First-principles data

At the PBEsol level, WTiMo2O8 (#8) shows a unit-cell volume (Z = 2) of 288.4 Å³ and a volume per atom of 12.01 Å³.

At the r2SCAN+SOC level, Ta2W3Nb2 (#166) shows a unit-cell volume (hexagonal axes, Z = 3) of 355.2 Å³ and a volume per atom of 16.91 Å³.

At the PBEsol level, Ni4In (#74) shows a unit-cell volume of 243.2 Å³, a number of formula units Z of 4 and a volume per atom of 12.16 Å³.

According to PBE, TiMo (#221) has a unit-cell volume (2 atoms) of 31.81 Å³.